First-principles data

## tetragonal CeNBr (space group P4/nmm), interstitial Mg atom
r²SCAN, against HSE06's band edges results
remark: relaxed again to a c axis 13% longer than its try's
deepest defect level measured from the nearest band edge: 0.46 eV

## spinel MgSc2Te4, interstitial H atom
r²SCAN+rVV10, against HSE06's band edges results
deepest defect level measured from the nearest band edge: 0.34 eV
defect donor level below the conduction band edge: 0.34 eV
defect acceptor level above the valence band edge: 0.79 eV